DFT results

r²SCAN+U predicts that Sr(VO)2(PO4)2 (Fdd2, #43) has a spontaneous electric polarisation (Ps) of 20.0 μC/cm² and an upper bound on the polarization switching barrier of 18.5 meV/atom.
r²SCAN+rVV10 and r²SCAN gives Rb2S5 (P212121, #19) an αe of 3.32, an electron polaron binding energy Ep of 51 meV, a polaron effective mass m*p (electron) of 2.6 m0 and an averaged LO-phonon energy ELO of 15 meV.
r²SCAN with HSE06 band edges predicts that a La_Ca center in spurrite (Ca5Si2O8(CO3)) (Wyckoff position 4e (0.04, 0.06, 0.26), at the chemical potential limit most favorable to the defect) has a defect formation energy E^f for a mid-gap Fermi level of 0.34 eV.
LDA predicts that monazite CePO4 has an elastic modulus C33 of 213 GPa, an elastic modulus C44 of 50.5 GPa and an elastic modulus C66 of 43.8 GPa.